Computed values

compound & space group & theory & remark & result \\
\hline
Mg2Si5N8 & Pmn21 & r²SCAN & - & mass density 3.20 g/cm3; formation energy with respect to competing phases 129 meV atom⁻¹; E_coh 5.54 eV/atom \\
a-Ta2O5-TiO2 (molar ratio 39.9:60.1) & - & r2SCAN+rVV10 & a learned potential made the glass & ρ 6.308 g/cm3; elastic modulus (E) 95.873 GPa; mean coordination of the cations 5.622; mean bond length ⟨d⟩ 1.942 angstrom; formation energy per atom (E_form) -3.120 eV/atom \\
Al2WSi2O3N4 & P3m1 & r²SCAN & - & mass density 5.32 g/cm3; formation energy with respect to competing phases 89 meV atom⁻¹; E_coh 6.28 eV/atom \\
ThMn2Ge2 & I4/mmm & r²SCAN & - & mass density 8.57 g/cm3; formation energy with respect to competing phases -125 meV atom⁻¹; E_coh 4.63 eV/atom; DOS at EF 0.26 per eV per atom \\
K7PuB48 & Pm-3m & r²SCAN & - & mass density 2.92 g/cm3; formation energy with respect to competing phases -5 meV atom⁻¹; E_coh 5.62 eV/atom; DOS at EF 0.26 per eV per atom \\
K5AgO2S & P4/mmm & r2SCAN+rVV10 & - & mass density 2.51 g/cm3; formation energy with respect to competing phases 33 meV atom⁻¹; E_coh 2.99 eV/atom \\
lanthanum lutetium oxide & P63/mmc & HSE06 & - & mass density 7.441 g/cm3; average nearest-neighbour interatomic distance 2.227 angstrom; lattice parameter along the a axis 3.805 angstrom; c-axis lattice parameter 12.88 angstrom; average distance from the Lu site to its 5 nearest neighbors 2.185 angstrom \\
a-Te61Se15Sb14Si10 & - & r2SCAN+rVV10 & a learned potential made the glass & ρ 5.25 g/cm3 \\